MACE-MPA-0 (machine-learned potential) run on GaAl3N2P2 [P3m1, #156], +0.75% biaxial strain parallel to (11-20) finished: E_strain = 1.011 meV atom⁻¹, mean in-plane stress (negative in compression) = 1.380 GPa
HSE06 run on BaCuSF (barium copper sulfur fluoride) [P4/nmm, #129], sulfur-on-fluorine antisite (remark: further charges may be stable) finished: acceptor ionization energy (0/-) = 0.12 eV, transition level ε(0/-) measured down from the CBM = 2.64 eV
r2SCAN+rVV10 with HSE06 band edges run on GaAs(110)/rhombohedral BaTiO3(11-20) interface finished: valence band lineup (film measured from the substrate) = 3.55 eV, conduction band lineup (film measured from the substrate) = 1.19 eV
r2SCAN+rVV10 run on BaGeF6(11-20) on AlGaAs2(100) [zincblende (110)] finished: interface separation energy = 0.22 J m-2, minimum distance across the interface d_min = 1.91 Å, interface dipole barrier = -0.85 eV
r²SCAN run on MoSi2-type Ti2Zn finished: electron-phonon coupling strength = 0.61, Σλ_ν/λ for the three lowest phonon branches (ν = 1–3) = 49 %, superconducting transition temperature = 3.0 K, anisotropic superconducting transition temperature = 3.5 K, McMillan T_c = 3.4 K, superconducting transition temperature from the Allen–Dynes formula = 3.5 K
r²SCAN run on AmMoO6 [P21/c, #14] finished: enthalpy of formation = -2.13 eV/atom
r²SCAN run on HfNi3Pt4 [I4/mmm, #139] finished: partial DOS of Hf 5d states at E_F per eV and Hf atom = 0.33, partial DOS of Ni 3d states at E_F per eV and Ni atom = 1.43, partial DOS of Pt 5d states at E_F per eV and Pt atom = 0.54
r²SCAN run on LaFe4Si2 [R-3m] finished: mass per unit volume = 6.19 g cm⁻³, energy relative to competing phases = 65 meV atom⁻¹, cohesion energy = 4.89 eV/atom, N(E_F) = 0.51 per eV per atom
HSE06 run on BaSrSn [Pnma, #62] finished: calculated energy band gap = 0.46 eV
r²SCAN run on ZnGa7Al4 [P-1, #2] finished: electric field gradient V_zz at Zn = 1.14 ×10²¹ V/m², η of the EFG at Zn = 0.59, magnitude of the Zn quadrupole coupling constant = 3.35 MHz, highest nuclear quadrupole resonance frequency of zinc = 0.949 MHz
r²SCAN run on MgPdInSn [P3m1, #156] finished: partial DOS of Pd 4d states at E_F per eV and Pd atom = 0.17, partial DOS of In 5s states at E_F per eV and In atom = 0.060, partial DOS of In 5p states at E_F per eV and In atom = 0.34, partial DOS of Sn 5s states at E_F per eV and Sn atom = 0.040, partial DOS of Sn 5p states at E_F per eV and Sn atom = 0.53
r²SCAN run on YAs3O9 [Cc, #9] finished: maximum thickness-shear electromechanical coupling coefficient k² = 3.2 %, maximum e_31,f = 0.28 C/m2, largest piezoelectric energy harvesting (PEH) figure of merit = 1.3 GPa
r2SCAN+rVV10 run on KBr7 [Cmcm, #63] finished: conduction-band effective mass = 7.50 m0
r²SCAN run on HgIn4P4S [R3m] (remark: signs depend on the cell's orientation) finished: second-order non-linear optical coefficient d33 = 88.1 pm/V, second-order non-linear optical coefficient d22 = -63.3 pm/V, second-order non-linear optical coefficient d31 = -60.0 pm/V
r2SCAN with HSE06 band edges run on crystalline Hf3WN4 on amorphous Al2O3 with 4.5 O/nm² between them (remark: a learned potential made the glass; doubtful) finished: hole barrier height = 3.891 eV
r²SCAN run on Mg2Rh5B2As [P4/mbm, #127] finished: Drude plasma energy ħΩ_p = 2.75 eV, square root of the mean-square Fermi velocity = 3.08 ×10⁵ m/s, product of resistivity and mean free path = 22.3 ×10⁻¹⁶ Ω m², smallest principal plasma frequency = 2.49 eV, ħω_p (max) = 3.20 eV, electrical resistivity times electron mean free path (ρ·λ) for transport along the best axis = 17.5 ×10⁻¹⁶ Ω m²